## La3SbPN [No. 11], Mössbauer signal from 121Sb nuclei
r2SCAN+rVV10 results
δ_IS (Sb, rel. to InSb): 1.02 mm/s
electric quadrupole interaction parameter eQV_zz for antimony: -5.09 mm/s
electric field gradient (EFG) V_zz at antimony nuclei: 11.6 ×10²¹ V/m²
quadrupole asymmetry parameter for antimony: 0.23

## MgFeCrO4 [No. 74]
r2SCAN results
mean Fe spin magnetic moment including the spin polarization it induces: 4.9 Bohr magnetons
mean Cr spin magnetic moment including the spin polarization it induces: 2.92 Bohr magnetons

## Ca4RuO6 [No. 167]
r2SCAN results
mean Ru spin magnetic moment including the spin polarization it induces: 2 Bohr magnetons

## BaCrF5 [No. 15]
r2SCAN+U results
barium 5p occupation number per atom: 5.9
occupied Ba 5p band center relative to the valence band maximum: -10.40 eV
chromium 3d occupation number per atom: 3.8
occupied Cr 3d band center relative to the valence band maximum: -2.14 eV
fluorine 2p occupation number per atom: 5.7
occupied F 2p band center relative to the valence band maximum: -3.45 eV

## Cs2NaAlP2 [No. 72]
r2SCAN+rVV10 results
crystallographic density D_x: 3.68 g/cc
decomposition energy (negative if stable): -70 meV atom⁻¹
atomization energy per atom: 2.99 eV per atom

## NbFe4P2 [No. 136]
r2SCAN results
heat of formation: -0.41 eV per atom

## Sr2Fe2OS2Cl2 [No. 139], +2% strain along the [001] axis, no transverse cell relaxation
r2SCAN+rVV10 results
magnetic moment: 0.89 μB/atom

## amorphous Al53Si31La16 oxide
a learned potential results
dens.: 3.344 g/cc
number density: 74.552 atoms/nm³
average cation coordination number: 4.660

## YCuSe2 [No. 10], substitutional fluorine impurity at the selenium site, 2n site at (0.26, 0.5, 0.17), growth conditions most favorable to the defect
r2SCAN with HSE06 band edges results
energy of defect formation with the Fermi level at the gap centre: 1.58 eV

## ZrCoGe(010) surface [No. 62], slab thickness = 7.8 Å
WC results
density of electronic states g(E) within roughly 0.2 eV on either side of the Fermi level: 0.876 states/eV per atom

## CaZn2 [No. 74]
r2SCAN results
imaginary dielectric function ε_2 (interband only) at 3 eV: 8.0
imaginary dielectric function ε_2 (interband only) at 5 eV: 4.0

## Heusler LiNi2Ge
r2SCAN results
energy below which phonons contribute half of the electrical resistivity at 77 K: 13 meV

## titanium(0001) deposited on diplatinum silicide (101)
r2SCAN+rVV10 results
work of separation (WoS): 4.31 J m⁻²
minimum atom–atom distance between film and substrate: 2.45 Å
work function of the film minus that of the substrate: -0.39 eV

## TiPt2Zn2 [C2/m], (100) surface, 9.2 Å film
vdW-DF-C09 results
density of electronic states g(E) within roughly 0.2 eV on either side of the Fermi level: 0.715 states/eV per atom

## Sc4Al3N7 [No. 160]
PBEsol results
atomic volume: 9.9 Å³ per atom

## HfPd8 [I4/mmm]
r2SCAN results
Hf–Pd nearest-neighbor distance: 2.78 Å
first-neighbor distance r(Pd–Pd): 2.78 Å